formula & space group & functional & result \\
\hline
BiGaTe3 & #36 & r²SCAN+rVV10 & unit cell volume 694.8 Å³; number of atoms in the cell 20 \\
MnZn3Se4 & P-42m & HISS & unit-cell volume (Z = 1) 188.2 Å³; volume per atom 23.53 Å³ \\
YCr3Fe4O12 & #12 & PBE+U & unit cell volume 426.0 Å³; number of atoms in the cell 40; volume per atom 10.65 Å³ \\
Rb2Al2Se3S & #1 & r²SCAN-L & unit-cell volume 244.4 Å³; number of formula units Z 1; volume per atom 30.54 Å³ \\
Y2NpO6 & #71 & r²SCAN+U & unit-cell volume (18 atoms) 224.8 Å³; volume per atom 12.49 Å³ \\
Nb3AlC2 & P63/mmc & r²SCAN+rVV10 & unit cell volume 160.4 Å³; number of atoms in the cell 12 \\
Sc2Ir5NiB2 & #127 & PBE & unit cell volume 266.0 Å³; number of atoms in the cell 20 \\
ordered In0.25Ga0.5Al0.25P & #121 & PBEsol & unit cell volume 342.4 Å³; number of atoms in the cell 16 \\
Ag3AuSe2 & #155 & vdW-DF3-opt2 & unit cell volume (hexagonal axes) 454.5 Å³; number of formula units Z 3 \\
LiGeTe2 & P-1 & r2SCAN & volume of the conventional unit cell (Z = 6) 703.7 Å³ \\
Fe18Al20Ge & #10 & r2SCAN & conventional cell volume (39 atoms) 514.0 Å³ \\
YSbO2S & #156 & r2SCAN & volume of the conventional unit cell 84.28 Å³; number of formula units Z 1 \\
TiIrO4 & #65 & r2SCAN & cell volume V 127.2 Å³; number of formula units Z 2 \\
C18H18ClNO & #2 & r²SCAN+rVV10 & conventional cell volume 724.6 Å³; number of atoms in the cell 78 \\
In15IrV15AsO64 & P1 & r2SCAN & unit-cell volume (96 atoms) 1060 Å³ \\
NbWMn4GaGe & #160 & r²SCAN+rVV10 & unit-cell volume (hexagonal axes, 24 atoms) 343.4 Å³; volume per atom 14.31 Å³ \\
ordered Hf0.5Zr0.5Cu & #99 & r2SCAN & conventional cell volume (4 atoms) 67.96 Å³ \\
antiperovskite Ba3SnO & Pm-3m & PET-OMAD-S (machine-learned potential) & conventional cell volume (Z = 1) 158.2 Å³; volume per atom 31.64 Å³ \\
Hg2MoO4 & #13 & r2SCAN & unit cell volume 270.8 Å³; number of atoms in the cell 14 \\
zinc-blende InSb & F-43m & LDA & unit cell volume (8 atoms) 265.4 Å³; volume per atom 33.17 Å³ \\
CaZnGe & #194 & OFR2 & volume of the conventional unit cell (Z = 2) 126.1 Å³; volume per atom 21.02 Å³ \\
VW8Mo4 & #166 & r2SCAN & unit cell volume (hexagonal axes) 609.2 Å³; number of atoms in the cell 39; volume per atom 15.62 Å³ \\
PdIn & #221 & LDA & cell volume 33.11 Å³; number of formula units Z 1 \\
BaPtTl & #129 & r2SCAN & cell volume V 174.5 Å³; number of atoms in the cell 6 \\
LaYAl2O6 & Pmc21 & r2SCAN & volume of the conventional unit cell 211.8 Å³; number of atoms in the cell 20; volume per atom 10.59 Å³ \\
Ni3InGa2 & #191 & r2SCAN & unit cell volume (6 atoms) 88.62 Å³; volume per atom 14.77 Å³ \\
RbTlF4 & #127 & LDA & unit cell volume 214.7 Å³; number of atoms in the cell 12 \\
BaMg3Cd2Bi4 & #164 & r2SCAN & unit cell volume 311.9 Å³; number of formula units Z 1; volume per atom 31.19 Å³ \\
CuInAl3GaO8 & #160 & HSE06 & volume of the unit cell (hexagonal axes) 424.9 Å³; number of atoms in the cell 42 \\
C20H18O8 & #2 & r²SCAN+rVV10 & volume of the unit cell (46 atoms) 402.0 Å³ \\
CaYAgAl & #216 & r2SCAN & unit cell volume 392.6 Å³; number of formula units Z 4 \\
Ti6Si2N & #189 & PBEsol & unit cell volume (Z = 1) 122.2 Å³ \\